Heusler MnPd2In, external pressure of 10 GPa; r²SCAN; lowest ω_opt(Γ) (< 0 if imaginary): 137.7 1/cm
ZrNi2Si2 [I4/mmm], -2.25% biaxial strain in the (110) plane, other dimensions held; GAM; lowest ω_opt(Γ) (< 0 if imaginary): 236.4 1/cm
triclinic MgCdSn2P2As2 [P1, No. 1], uniaxial [100] strain of +1.5%; r²SCAN; lowest ω_opt(Γ) (< 0 if imaginary): 61.79 1/cm
tetragonal Ti2PdSb3 [P-4m2, No. 115]; HSE; lowest ω_opt(Γ) (< 0 if imaginary): 51.50 1/cm
cubic W6MoSn [Pm-3, No. 200]; GGA-PBEsol; lowest ω_opt(Γ) (< 0 if imaginary): 88.05 1/cm; λ: 0.529; 300 K electron mean free path: 4.264 nm
Hf3MoIr2 [Cmmm]; PET-MAD-S 1.6 (machine-learned potential); lowest ω_opt(Γ) (< 0 if imaginary): 84.42 1/cm
rhombohedral Cu3NbSeTe3 [R3m, No. 160]; GGA-PBEsol; lowest ω_opt(Γ) (< 0 if imaginary): 63.24 1/cm; one-third of the trace of the high-frequency dielectric tensor: 10.06; long-wavelength refractive index n∞ averaged over polarisation directions: 3.172
HgZn3S3Se [P3m1]; GGA-PBEsol; lowest ω_opt(Γ) (< 0 if imaginary): 29.04 1/cm
tetragonal YAuInAl4 [P4/mmm, No. 123]; GGA-PBEsol; lowest ω_opt(Γ) (< 0 if imaginary): 68.15 1/cm
Mg2GeSe4 [Fd-3m], at 1.5 GPa; PET-OMAD-S (machine-learned potential); lowest ω_opt(Γ) (< 0 if imaginary): 49.94 1/cm
orthorhombic BaSrZnBi2 [Cmc21, No. 36]; MACE-MPA-0 (machine-learned potential); lowest ω_opt(Γ) (< 0 if imaginary): 39.06 1/cm
trigonal CrTiSi3C5 [P3m1, No. 156], under biaxial strain of +0.5% in the (0001) plane; CHGNet 0.3.0 (machine-learned potential); lowest ω_opt(Γ) (< 0 if imaginary): 14.35 1/cm